First-principles data

According to PET-OMat-S (machine-learned potential), LiF [Fm-3m] has a cell volume (Z = 4) of 66.96 Å³.
According to PW91, delta-niobium(III) nitride has a cell volume (8 atoms) of 86.42 Å³.
According to r2SCAN, Cd2Hg2S3Se [Pm] has a cell volume of 213.0 Å³ and a number of atoms in the cell of 8.
According to rMS-RPBEl, In₂CdSiO₆ [R3, no. 146] has a cell volume (hexagonal axes, Z = 3) of 356.3 Å³ and a volume per atom of 11.88 Å³.
According to LDA, TiKOSe [Pmm2, no. 25] has a cell volume of 89.28 Å³ and a number of atoms in the cell of 4.
At the r2SCAN level, MnNiCl₆ [R-3, no. 148] shows a cell volume (hexagonal axes, Z = 3) of 486.7 Å³.
At the r2SCAN level, Y3Tl2C2 [R-3m] shows a cell volume (hexagonal axes, 21 atoms) of 464.1 Å³ and a volume per atom of 22.10 Å³.
At the r2SCAN+rVV10 level, GeNTe [Cm, no. 8] shows a cell volume (Z = 4) of 354.7 Å³.
According to LC-ωPBE, vacancy-ordered double perovskite Cs2TeCl6 [Fm-3m] has a cell volume of 1201 Å³, a number of formula units Z of 4 and a volume per atom of 33.37 Å³.
At the PBEsol level, NbZrPb₂O₆ [P4/m, no. 83] shows a cell volume (10 atoms) of 134.8 Å³ and a volume per atom of 13.48 Å³.
According to PBE, Mn₂NCl [P3m1, no. 156] has a cell volume of 53.32 Å³ and a number of formula units Z of 1.
At the PBEsol level, ordered Ba₀.₅Sr₀.₅Au₂ [P6/mmm, no. 191] shows a cell volume (6 atoms) of 154.3 Å³.
According to r2SCAN, Fe₂CoNa₂O₅ [Pc, no. 7] has a cell volume of 265.4 Å³ and a number of atoms in the cell of 20.
At the r2SCAN level, Bi₃AsSe₃ [R3m, no. 160] shows a cell volume (hexagonal axes) of 712.1 Å³ and a number of atoms in the cell of 21.
According to r2SCAN, InMoZr₂ [Fm-3m, no. 225] has a cell volume (16 atoms) of 325.3 Å³.
At the SevenNet-0 (machine-learned potential) level, AuAsTe₂ [P3m1, no. 156] (remark: doubtful: it relaxed to a cell whose proportions differ from the given one's by over 8%) shows a cell volume of 126.1 Å³ and a number of atoms in the cell of 4.
According to MACE-MPA-0 (machine-learned potential), TiZrGe [Ima2, no. 46] has a cell volume (12 atoms) of 218.5 Å³.
At the MS-B86bl level, Zn₂AgSc [F-43m, no. 216] shows a cell volume (16 atoms) of 269.5 Å³ and a volume per atom of 16.84 Å³.
According to PBEsol, fluorite-type nickel disilicide has a cell volume (12 atoms) of 156.4 Å³.
According to r2SCANh, M'-type lutetium orthotantalate has a cell volume of 142.1 Å³, a number of formula units Z of 2 and a volume per atom of 11.84 Å³.
According to RPBE, Nb₂TaAsO₁₀ [Pm, no. 6] has a cell volume of 223.1 Å³ and a number of formula units Z of 1.
According to r2SCAN, GaCoVRu [F-43m, no. 216] has a cell volume (16 atoms) of 202.6 Å³ and a volume per atom of 12.66 Å³.
According to r2SCAN, 312 MAX phase SnTi₃C₂ has a cell volume of 159.2 Å³ and a number of atoms in the cell of 12.
At the r2SCAN level, Cu(CO)(BF4) [R3m] shows a cell volume (hexagonal axes) of 408.2 Å³ and a number of formula units Z of 3.
According to BLYP, MgLiBN₂ [I-4m2, no. 119] has a cell volume of 134.1 Å³ and a number of formula units Z of 2.
At the PBE level, MnGeSb2TeSe4 [Cm] shows a cell volume of 488.5 Å³ and a number of atoms in the cell of 18.
At the PET-MAD-S 1.6 (machine-learned potential) level, InGa₂N₃ [P-3m1, no. 164] shows a cell volume of 62.69 Å³ and a number of formula units Z of 1.
According to PBE, ZrTiV2Si4 [Pmm2] has a cell volume (8 atoms) of 120.9 Å³.
At the PET-OMat-S (machine-learned potential) level, Nb4C3N [P-6m2] shows a cell volume (Z = 1) of 92.76 Å³.
At the r2SCAN level, Zr₂PbBaO₆ [Fm-3m, no. 225] shows a cell volume of 585.3 Å³ and a number of atoms in the cell of 40.
According to r2SCAN, Bi₂Ba₆SbBr₃ [C2/m, no. 12] has a cell volume (24 atoms) of 1041 Å³.
According to r2SCAN, CdBiO₂Br [C2/m, no. 12] has a cell volume of 403.6 Å³ and a number of atoms in the cell of 20.